DFT results

With DFT (PBE), we obtain for Al2PAs (R3m) a unit cell volume (hexagonal axes, 24 atoms) of 531.6 Å³.
Calculations on TaMo2W3Al2 (C2, No. 5) with DFT (r2SCAN) yield a unit cell volume of 249.8 Å³ and a number of formula units Z of 2.
With DFT (PBEsol), we obtain for AgSb3 (P4/mmm, No. 123) a unit cell volume of 96.45 Å³, a number of atoms in the cell of 4 and a volume per atom of 24.11 Å³.
With DFT (r2SCAN), we obtain for Rb4In4Po3Te (Cm, No. 8) a unit cell volume (24 atoms) of 998.2 Å³.
With optB88-vdW, we obtain for Zn2Ge2PAs3 (C2, No. 5) a cell volume V of 367.3 Å³, a number of formula units Z of 2 and a volume per atom of 22.95 Å³.
Calculations on Ba2AlSbS5 (Pnma, No. 62) with r²SCAN+rVV10 yield a unit cell volume (Z = 4) of 967.7 Å³.
Calculations on NiP2 (Pnnm, No. 58) with OFR2 yield a volume of the conventional unit cell of 82.08 Å³, a number of formula units Z of 2 and a volume per atom of 13.68 Å³.
With DFT (r2SCAN), we obtain for In2Al4As5Bi (P3m1) a unit cell volume of 313.0 Å³ and a number of formula units Z of 1.